According to r2SCAN+U+rVV10, Fe3(HPO4)2(OH)5·2H2O (Cm) (remark: the magnetic order is undecided) has a net moment of 5.00 μB/formula unit.